Computed values

Formula; Symmetry; Case; Method; Ce(III) 5d level depth below EC (est.) [eV]
lanthanum lutetium oxide; R-3; site: La1; PBEsol, at the ground state's structure; 0.59